When K4SbTaO6 (P3) is calculated with r2SCAN, the unit cell volume (12 atoms) is 205.7 Å³ and the volume per atom is 17.14 Å³.

When TiNbGe2As2 (P4mm) is calculated with SevenNet-0 (machine-learned potential), the unit cell volume (Z = 1) is 103.1 Å³.

When FrGdZnS3 (Cmcm) is calculated with r²SCAN+rVV10, the cell volume is 667.9 Å³ and the number of atoms in the cell is 24.

When KBi(CO3)2 (C2/c) is calculated with r2SCAN, the conventional cell volume (Z = 4) is 567.2 Å³ and the volume per atom is 14.18 Å³.

When CuHg2AlS4 (I-42m) is calculated with r2SCAN, the unit cell volume is 349.8 Å³ and the number of formula units Z is 2.

We ran MACE-MPA-0 (machine-learned potential) on HfTi2N3 (C2/c) and found that its cell volume V is 249.0 Å³ and its number of atoms in the cell is 24.

We ran EAM (force field) on PtAu2 (C2/m) and found that its cell volume (Z = 4) is 207.0 Å³ and its volume per atom is 17.25 Å³.

When Ti2Ir (I4/mmm) is calculated with HSE06, the unit cell volume is 90.54 Å³, the number of atoms in the cell is 6 and the volume per atom is 15.09 Å³.

When BaMg2 (P6_3/mmc) is calculated with MACE-MPA-0 (machine-learned potential), the cell volume V is 404.5 Å³, the number of atoms in the cell is 12 and the volume per atom is 33.71 Å³.

When InSn2 (P2_1) is calculated with MACE-MPA-0 (machine-learned potential), the unit cell volume (12 atoms) is 337.7 Å³.

We ran PET-OMAD-S (machine-learned potential) on Sn8SiC (Imm2) and found that its volume of the conventional unit cell (20 atoms) is 572.9 Å³.

When W3MoSi8 (Cmmm) is calculated with PET-OMAD-S (machine-learned potential), the cell volume V is 320.4 Å³ and the number of atoms in the cell is 24.